Calculated properties

We ran r²SCAN+U on magnesium nickel oxide (Mg$_{7}$NiO$_{8}$) (P4/mmm) (evaluated at temperature T = 300 K) and found that its lattice thermal conductivity is 35 W/(m K), its isotopically pure lattice thermal conductivity is 37 W/(m K), its lattice thermal conductivity in 100 nm grains is 15 W/(m K), its lattice thermal diffusivity is 11 mm²/s, its isochoric heat capacity is 3.33 MJ/(m³ K) and its heat capacity weighted anharmonic linewidth percent of frequency is 0.79.
When ordered Bi$_{2}$Te$_{2.5}$S$_{0.5}$ (Cm) (evaluated at temperature T = 300 K) is calculated with r²SCAN+rVV10, the lattice thermal conductivity is 1.1 W/(m K), the isotopically pure lattice thermal conductivity is 1.1 W/(m K), the lattice thermal conductivity in 100 nm grains is 0.77 W/(m K), the lattice thermal diffusivity is 0.88 mm²/s, the isochoric heat capacity is 1.21 MJ/(m³ K) and the heat capacity weighted anharmonic linewidth percent of frequency is 3.5.
We ran r²SCAN on iron aluminum silicide (Fe$_{2}$Al$_{3}$Si$_{3}$) (P2$_{1}$/c) (evaluated at temperature T = 300 K) (remark: metallic, and in good metals electrons carry most of the heat; the lattice part leaves out scattering by electrons, so may be too high) and found that its lattice thermal conductivity is 2.5 W/(m K), its isotopically pure lattice thermal conductivity is 2.5 W/(m K), its lattice thermal conductivity in 100 nm grains is 2.0 W/(m K), its lattice thermal diffusivity is 0.92 mm²/s, its isochoric heat capacity is 2.70 MJ/(m³ K) and its heat capacity weighted anharmonic linewidth percent of frequency is 2.6.
When silver copper iron oxide (Ag$_{2}$CuFeO$_{4}$) (P2/m) (evaluated at temperature T = 600 K) is calculated with r²SCAN+U, the lattice thermal conductivity is 9.3 W/(m K), the isotopically pure lattice thermal conductivity is 9.3 W/(m K), the lattice thermal conductivity in 100 nm grains is 6.5 W/(m K), the lattice thermal diffusivity is 2.9 mm²/s, the isochoric heat capacity is 3.24 MJ/(m³ K) and the heat capacity weighted anharmonic linewidth percent of frequency is 3.1.